First-principles data

At the PBEsol level, a (110) film of BaInTaO5 (about 11 Å thick (on the ordered crystal's own axes), with Ra for the outermost Ba) shows a mean distance to the nearest neighbour of 2.040 Å, a height between the outermost atoms of 9.138 Å and a distance from a replaced site to the nearest atom of the rest of the film of 2.592 Å. According to r2SCAN, Bi₂InS₄I (No. 12) (+3% biaxial strain in the (001) plane, other dimensions held) has a mean distance to the nearest neighbour of 2.731 Å, a shortest distance from I to its first shell of neighbours of 3.525 Å and a longest distance from I to its first shell of neighbours of 4.387 Å.